Task: estimate the SG4 result for AlCu (I4_1/amd).
Answer: cell volume V (8 atoms) 105.6 Å³

Q: What does PET-MAD-S 1.6 (machine-learned potential) give for SiGe (Iba2)?
A: The cell volume V (16 atoms) is 313.9 Å³.

Task: estimate the MACE-MPA-0 (machine-learned potential) result for PtPb (P63/mmc).
Answer: cell volume V 92.15 Å³ and number of formula units Z 2

Q: What does DFT (PBEsol) give for Ag2AuSb4 (C2/m)?
A: The cell volume V is 329.6 Å³ and the number of formula units Z is 2.